trigonal TiCo2As2 [P-3m1], under uniaxial strain of +1% in the [1-100] direction by LDA -> density of states within about 0.2 eV of the Fermi level 0.869 states/eV per atom
orthorhombic Al2Sn2S5 [Pna21] by HSE06 -> theoretical least direct gap 2.47 eV, theoretical band gap with spin-orbit coupling 2.34 eV, theoretical least direct gap with spin-orbit coupling 2.42 eV
BeGeAs2 [I-42d], at 300 K by r2SCAN -> median free path (heat carriers) 330 nm, median speed (heat carriers) 2.9 km/s, median lifetime (heat carriers) 120 ps
trigonal BaSrCaMgSi2O8 [P3m1], mobile electrons by HSE06+SOC -> Seebeck coefficient at 900 K (doping 1e+18 per cm³) -534 μV/K, Seebeck coefficient at 900 K (doping 1e+19 per cm³) -338 μV/K, Seebeck coefficient at 900 K (doping 1e+20 per cm³) -162 μV/K
monoclinic Y(OH)2I [P21/m] by r2SCAN+SOC -> valence spin splitting 0.00 meV, valence spin splitting coefficient α 0.00 eV Å, conduction spin splitting 0.00 meV, conduction spin splitting coefficient α 0.00 eV Å
tetragonal TiF4 [I4/mmm] by r2SCAN+rVV10 -> electron mass (in the ab plane) 0.99 m_e
monoclinic La5Ir2 [C2/c], isolated Mn impurity by r2SCAN (remark: it replaces Ir) -> heat of solution at saturation 0.50 eV, change of volume 5.3 Å³ per solute atom, solute moment -3.8 μB
orthorhombic MnP [Pnma] by r2SCAN -> shear modulus 115 GPa, Young's modulus 254 GPa
orthorhombic C3H4AgN3 [Pna21] by r2SCAN+rVV10 and r2SCAN -> strongest Raman line 3017 cm-1, strongest Raman line percent of area 15, strongest Raman line efficiency 130 ×10⁻⁹ per cm per sr, total Raman efficiency 860 ×10⁻⁹ per cm per sr, mean electronic permittivity 3.16
TaB(010)/Ba2NF(10-11) by r2SCAN+rVV10 with HSE06 band edges (remark: this method failed a lab check: a barrier's change between two metals on one substrate) -> electron barrier -0.04 eV, hole barrier 1.88 eV
MgHg2S3 [Cmc21], at 300 K by r2SCAN+rVV10 -> frequency below which heat is carried in 100 nm grains (50%) 27 cm-1, frequency below which heat is carried in 100 nm grains (90%) 151 cm-1
monoclinic Ac2ScInO6 [P21/c] by r2SCAN -> field gradient Vzz (Sc) 0.45 ×10²¹ V/m², field gradient's asymmetry (Sc) 0.91, quadrupole coupling size (Sc) 2.41 MHz, highest NQR line (Sc) 0.469 MHz, field gradient Vzz (In) 1.20 ×10²¹ V/m², field gradient's asymmetry (In) 0.70